r²SCAN with HSE06 band edges gives Cl on S's site in zinc-blende BeS in F-43m (in the growth that favours it most) a defect formation energy at the valence band maximum (q = +1) of -1.45 eV, a defect formation energy at the valence band maximum (q = 0) of 2.54 eV and a defect formation energy at the valence band maximum (q = -1) of 6.67 eV.
r²SCAN with HSE06 band edges predicts that F_S in Cu3PS4 in Pmn21 (Wyckoff site 4b, x = 0.24, y = 0.67, z = 0.62, growth conditions minimizing the defect formation energy) has a defect formation energy at the valence band maximum (q = -1) of 2.52 eV.
r²SCAN+rVV10 with HSE06 band edges gives P_i in wurtzite InP in P63mc (growth conditions giving the lowest defect formation energy) (remark: further charges may be stable) a defect formation energy at the valence band maximum (q = +3) of 1.98 eV, a defect formation energy at the valence band maximum (q = +2) of 2.07 eV, a defect formation energy at the valence band maximum (q = +1) of 2.08 eV, a defect formation energy at the valence band maximum (q = 0) of 2.75 eV and a defect formation energy at the valence band maximum (q = -1) of 3.95 eV.
r²SCAN with HSE06 band edges gives Li_Zn in ZnBa2N2 in I4/mmm (growth conditions giving the lowest defect formation energy) a defect formation energy at the valence band maximum (q = -1) of 2.00 eV.
r²SCAN with HSE06 band edges predicts that Co_Ca in CaSrNF in R3m (growth conditions giving the lowest defect formation energy) has a defect formation energy at the valence band maximum (q = +3) of -1.06 eV, a defect formation energy at the valence band maximum (q = +2) of -0.65 eV, a defect formation energy at the valence band maximum (q = 0) of 1.74 eV, a defect formation energy at the valence band maximum (q = -1) of 4.02 eV and a defect formation energy at the valence band maximum (q = -2) of 7.18 eV.
r²SCAN+rVV10 with HSE06 band edges gives In_Al in AlInSb2 in R3m (growth conditions giving the lowest defect formation energy) a defect formation energy at the valence band maximum (q = 0) of -0.10 eV.
r²SCAN with HSE06 band edges gives H_i in Ga2CuAsS2 in I-4m2 (growth conditions giving the lowest defect formation energy) a defect formation energy at the valence band maximum (q = +1) of 1.05 eV and a defect formation energy at the valence band maximum (q = -1) of 3.08 eV.
r²SCAN with HSE06 band edges predicts that Vac_S in Sc2S3 in P-1 (2i site at (0.35, 0.22, 0.38), under the growth conditions most favorable for the defect) (remark: further charges may be stable) has a defect formation energy at the valence band maximum (q = +2) of -1.12 eV, a defect formation energy at the valence band maximum (q = +1) of 0.95 eV and a defect formation energy at the valence band maximum (q = 0) of 3.15 eV.
r²SCAN+rVV10 with HSE06 band edges gives F on S's site in delta-GeS2 in I41/acd (site 16d at 0 0.25 0.01, in the growth that favours it most) a defect formation energy at the valence band maximum (q = +1) of -0.37 eV, a defect formation energy at the valence band maximum (q = 0) of 1.27 eV and a defect formation energy at the valence band maximum (q = -1) of 3.29 eV.
r²SCAN with HSE06 band edges gives F_O in V2CaO6 in C2/m (4i site at (0.09, 0, 0.73), under the growth conditions most favorable for the defect) a defect formation energy at the valence band maximum (q = +1) of -2.14 eV, a defect formation energy at the valence band maximum (q = 0) of 0.49 eV and a defect formation energy at the valence band maximum (q = -1) of 4.93 eV.
r²SCAN with HSE06 band edges predicts that interstitial Cu in CaCuAs in P63/mmc (in the growth that favours it most) has a defect formation energy at the valence band maximum (q = +1) of 2.25 eV, a defect formation energy at the valence band maximum (q = -1) of 2.53 eV, a defect formation energy at the valence band maximum (q = -2) of 3.26 eV and a defect formation energy at the valence band maximum (q = -3) of 4.28 eV.
r²SCAN with HSE06 band edges gives Sn_Sb in BaSb2B2O7 in R32 (growth conditions giving the lowest defect formation energy) a defect formation energy at the valence band maximum (q = 0) of 2.08 eV and a defect formation energy at the valence band maximum (q = -1) of 3.53 eV.
r²SCAN+rVV10 with HSE06 band edges predicts that In on Cu's site in CuInGeSe4 in I-4 (in the growth that favours it most) (remark: further charges may be stable) has a defect formation energy at the valence band maximum (q = +2) of -0.36 eV, a defect formation energy at the valence band maximum (q = +1) of 0.86 eV and a defect formation energy at the valence band maximum (q = 0) of 1.87 eV.
r²SCAN+rVV10 with HSE06 band edges gives Cu_Mg in α-Bi2Mg3 (Wyckoff position 2d (1/3, 2/3, 0.37), most favorable growth conditions for the defect) a defect formation energy at the valence band maximum (q = 0) of 0.79 eV and a defect formation energy at the valence band maximum (q = -1) of 0.79 eV.
r²SCAN with HSE06 band edges gives Mo on Lu's site in Lu2Mo3O12 in Pbcn (in the growth that favours it most) a defect formation energy at the valence band maximum (q = +2) of -4.94 eV, a defect formation energy at the valence band maximum (q = +1) of -2.52 eV and a defect formation energy at the valence band maximum (q = 0) of 0.70 eV.
r²SCAN with HSE06 band edges predicts that Li_Hg in ZnHg2S3 in Cmc21 (growth conditions giving the lowest defect formation energy) has a defect formation energy at the valence band maximum (q = +1) of 0.95 eV, a defect formation energy at the valence band maximum (q = 0) of 0.83 eV and a defect formation energy at the valence band maximum (q = -1) of 0.87 eV.
r²SCAN with HSE06 band edges predicts that Ga_Si in Os2Si3 in Pbcn (Wyckoff position 8d at (0.13, 0.4, 0.4), chemical potential limit that minimizes the defect formation energy) has a defect formation energy at the valence band maximum (q = 0) of 0.87 eV and a defect formation energy at the valence band maximum (q = -1) of 0.87 eV.
r²SCAN with HSE06 band edges predicts that interstitial H in RbOH·H2O in Cmc21 (in the growth that favours it most) has a defect formation energy at the valence band maximum (q = +1) of -2.59 eV and a defect formation energy at the valence band maximum (q = -1) of 5.59 eV.
r²SCAN with HSE06 band edges predicts that H_i in IrRhHf2As2 in Pm (growth conditions giving the lowest defect formation energy) has a defect formation energy at the valence band maximum (q = +1) of 1.20 eV, a defect formation energy at the valence band maximum (q = 0) of 1.76 eV and a defect formation energy at the valence band maximum (q = -1) of 2.72 eV.
r²SCAN+rVV10 with HSE06 band edges gives Ge_Sb in Ga2Ca5Sb6 in Pbam (4h site at (0.02, 0.4, 0.5), under the most favorable growth conditions for the defect) (remark: further charges may be stable) a defect formation energy at the valence band maximum (q = +1) of 0.44 eV, a defect formation energy at the valence band maximum (q = 0) of 0.29 eV and a defect formation energy at the valence band maximum (q = -1) of 0.45 eV.
r²SCAN with HSE06 band edges gives Cl on O's site in YB3O6 in Ibam (site 8j at 0.07 0.16 0, in the growth that favours it most) a defect formation energy at the valence band maximum (q = +1) of -1.83 eV, a defect formation energy at the valence band maximum (q = 0) of 3.86 eV and a defect formation energy at the valence band maximum (q = -1) of 7.95 eV.
r²SCAN with HSE06 band edges predicts that H_i in LaSbO4 in P21/c (growth conditions giving the lowest defect formation energy) (remark: further charges may be stable) has a defect formation energy at the valence band maximum (q = +1) of -2.40 eV and a defect formation energy at the valence band maximum (q = -1) of 5.01 eV.
r²SCAN with HSE06 band edges gives H_i in ZrHfO4 in Cmmm (growth conditions giving the lowest defect formation energy) (remark: further charges may be stable) a defect formation energy at the valence band maximum (q = +1) of -1.94 eV and a defect formation energy at the valence band maximum (q = -1) of 5.98 eV.
r²SCAN with HSE06 band edges predicts that F on S's site in stannite Cu2ZnSiS4 in I-42m (in the growth that favours it most) has a defect formation energy at the valence band maximum (q = +1) of 0.54 eV, a defect formation energy at the valence band maximum (q = -1) of 4.01 eV, a defect formation energy at the valence band maximum (q = -2) of 7.04 eV and a defect formation energy at the valence band maximum (q = -3) of 9.66 eV.
r²SCAN with HSE06 band edges predicts that Zn_i in B4 ZnO (growth conditions giving the lowest defect formation energy) (remark: further charges may be stable) has a defect formation energy at the valence band maximum (q = +2) of -1.72 eV and a defect formation energy at the valence band maximum (q = 0) of 3.17 eV.
r²SCAN+rVV10 with HSE06 band edges predicts that N_Te in Zn3CdTe4 in P-43m (growth conditions giving the lowest defect formation energy) has a defect formation energy at the valence band maximum (q = 0) of 2.85 eV and a defect formation energy at the valence band maximum (q = -1) of 2.93 eV.
r²SCAN with HSE06 band edges predicts that Mg on Al's site in Al5As3S3 in Pmm2 (site 2g at 0 0.35 0.03, in the growth that favours it most) (remark: further charges may be stable) has a defect formation energy at the valence band maximum (q = 0) of 1.36 eV and a defect formation energy at the valence band maximum (q = -1) of 2.07 eV.
r²SCAN+rVV10 with HSE06 band edges predicts that Li_i in anti-La2O3-type Mg3Sb2 (growth conditions giving the lowest defect formation energy) has a defect formation energy at the valence band maximum (q = +1) of 0.21 eV and a defect formation energy at the valence band maximum (q = 0) of 0.83 eV.
r²SCAN with HSE06 band edges predicts that Mg_Li in YLiKF5 in P21/c (growth conditions giving the lowest defect formation energy) (remark: further charges may be stable) has a defect formation energy at the valence band maximum (q = +1) of -6.46 eV.
r²SCAN with HSE06 band edges gives O on N's site in Mg3BN3 in P4/mmm (site 1c at 0.5 0.5 0, in the growth that favours it most) a defect formation energy at the valence band maximum (q = +1) of -1.37 eV.
r²SCAN with HSE06 band edges gives Sm_Li in SmLi3Sb2 in P-3m1 (Wyckoff site 1a, (x, y, z) = (0, 0, 0), atomic chemical potentials minimizing the defect formation energy) (remark: further charges may be stable) a defect formation energy at the valence band maximum (q = +2) of 0.56 eV and a defect formation energy at the valence band maximum (q = +1) of 0.55 eV.
r²SCAN+rVV10 with HSE06 band edges gives S_Sn in 1T-SnSeS (growth conditions giving the lowest defect formation energy) (remark: further charges may be stable) a defect formation energy at the valence band maximum (q = 0) of 1.52 eV.